Simulation summary

Formula  Symmetry  Theory  Result
NbCu  P63/mmc  PET-OMAD-S (machine-learned potential)  unit cell volume (Z = 2) 64.28 Å³
RbNdO2  R-3m  r2SCAN  unit cell volume (hexagonal axes) 226.6 Å³; number of formula units Z 3
Hf2TaWN2  P4mm  PBEsol  unit cell volume 83.97 Å³; number of formula units Z 1; volume per atom 14.00 Å³
GeBN2Cl  Pca21  r2SCAN+rVV10  unit cell volume (20 atoms) 296.6 Å³
K4BiNbCl12  R-3m  PBEsol  unit cell volume (hexagonal axes, 54 atoms) 1603 Å³
TiRu5Ga4  P4/mmm  r2SCAN  unit cell volume 136.7 Å³; number of atoms in the cell 10
Pb3MgNb2O9  P-3m1  MACE-MPA-0 (machine-learned potential)  unit cell volume (Z = 1) 205.4 Å³
Sc2GaAl3N6  Cm  optB88-vdW  unit cell volume (24 atoms) 234.2 Å³; volume per atom 9.760 Å³
ZrTiTaB6  P-6m2  r2SCAN  unit cell volume (Z = 1) 83.70 Å³
V4Cr5  C2/m  r2SCAN  unit cell volume (18 atoms) 216.6 Å³
MnFeGaO4  Imma  r2SCAN+U  unit cell volume 302.1 Å³; number of atoms in the cell 28
BaAg2SiTe4  I222  r2SCAN+rVV10  unit cell volume 503.4 Å³; number of formula units Z 2; volume per atom 31.46 Å³
FePO4  Cc  r2SCAN+U  unit cell volume 398.6 Å³; number of atoms in the cell 24; volume per atom 16.61 Å³
CsNbCl6  R-3m  PBEsol  unit cell volume (hexagonal axes) 750.4 Å³; number of atoms in the cell 24; volume per atom 31.27 Å³
CsAg  P-43m  PBE  unit cell volume 407.8 Å³; number of formula units Z 4; volume per atom 50.98 Å³
MnNiSe4  C2/m  rev-vdW-DF2  unit cell volume 227.4 Å³; number of atoms in the cell 12; volume per atom 18.95 Å³